## Br3 Cl1 Li4 [No. 166]
r2SCANh results
net moment: 0.00 μB/formula unit

## Ag5 Ca3 Mn1 [No. 148]
PBE results
total magnetic moment per formula unit: 0.00 μB